With r2SCAN meta-GGA, we obtain for an intermetallic ScCu2Al(221) slab (space group Fm-3m) a specific surface energy of 1.67 J/m^2.